copper iron sulfide Cu₃FeS₈ in R3̄, rhombohedral by the RPA on a reaction (on r²SCAN's orbitals, with some energies from r²SCAN+rVV10) (remark: from its rivals) -> V_avg (RPA, vs. Li, lower cutoff 0.05 V) 2.11 V